When tetragonal Ca2Au4AgSn3 (P-4m2) is calculated with PET-OMat-S (machine-learned potential), the unit cell volume is 242.7 Å³ and the number of atoms in the cell is 10.